## Hf3SiC in #63, Mg as a dilute alloying solute
DFT (r2SCAN) results
Hf-site substitutional solution enthalpy of Mg: 1.59 eV
Hf-site substitutional solution enthalpy of Mg at solute saturation: 1.59 eV
Mg_Hf defect relaxation volume ΔV_rel: 0.0 Å³